Simulation summary

Crystal	Symmetry	Functional	Result
CaLa2Al2	Cmmm	r2SCAN meta-GGA	electron occupation of the 5d subshell per lanthanum atom 2.3; barycentre of the filled part of the La 5d band referenced to the Fermi energy -1.06 eV; electron occupation of the 4f subshell per lanthanum atom 0.1; barycentre of the filled part of the La 4f band referenced to the Fermi energy -0.81 eV; electron occupation of the 3p subshell per aluminum atom 2.3; barycentre of the filled part of the Al 3p band referenced to the Fermi energy -1.43 eV
ZnSc2As	Amm2	r2SCAN meta-GGA	electron occupation of the 4p subshell per arsenic atom 4.2; barycentre of the filled part of the As 4p band referenced to the Fermi energy -3.68 eV